Calculated properties

A nickel dopant on a bismuth site in Ba2Bi2O5 (P21/c, monoclinic) was studied in r2SCAN with HSE06 band edges, where its trap level Et − Ev (+3/+1) equals 0.39 eV, its trap depth Ec − Et (+3/+1) equals 2.54 eV, its trap level Et − Ev (+1/0) equals 0.75 eV, its donor ionization energy (+1/0) equals 2.19 eV, its acceptor ionization energy (0/−1) equals 1.35 eV and its trap depth Ec − Et (0/−1) equals 1.59 eV.

C on O's site next to Ti on In's site in bixbyite In2O3 (Ia-3) was studied in r²SCAN (remark: C_O–Ti_In(+7) has rearranged away from the named sites; the host may rearrange around C_O–Ti_In(+7); C_O–Ti_In(+7) may not be converged; the host may rearrange around C_O–Ti_In(+5); C_O–Ti_In(+5) may not be converged), where its trap level Et − Ev (+7/+5) equals 0.35 eV.